Computed values

We ran r²SCAN on Ga5AlP2As4 (space group R3) (+1.2% uniaxial strain along [1-100]) (remark: without LO-TO splitting) and found that its highest optical phonon frequency at Γ is 408 1/cm.